compound, symmetry, theory, result
TiHg, "Pmma, #51", MACE-MPA-0 (machine-learned potential), unit cell volume (Z = 2) 74.65 Å³
TiZrGe2O8, "I-4m2, #119", MACE-MPA-0 (machine-learned potential), unit cell volume 276.7 Å³; number of formula units Z 2
Ru4BiP, P4mm, DFT-r2SCAN, unit cell volume (Z = 1) 95.79 Å³
hexagonal NbB2, -, DFT (LDA), unit cell volume (Z = 1) 26.67 Å³; volume per atom 8.890 Å³
Cu2TiSi4O12, "C2/m, #12", r²SCAN+U+rVV10, unit cell volume (Z = 2) 451.1 Å³
Nb3Mo5, "P4mm, #99", DFT-r2SCAN, unit cell volume (8 atoms) 131.5 Å³
CaMg2Bi2, P-3m1, DFT-PBEsol, unit cell volume 147.5 Å³; number of atoms in the cell 5
layered perovskite K2MgF4, -, DFT (LDA), unit cell volume 194.5 Å³; number of formula units Z 2
HgZn2Si8P2, "P-3m1, #164", r²SCAN+rVV10, unit cell volume (13 atoms) 273.9 Å³
CdZn5STe3Se2, "Cm, #8", AM05, unit cell volume (Z = 2) 614.7 Å³
La6Mn6Si17, "I-43m, #217", DFT-PBE, unit cell volume 1215 Å³; number of formula units Z 2
Rb3CuNi2F9, C2/m, r²SCAN+U, unit cell volume (30 atoms) 409.8 Å³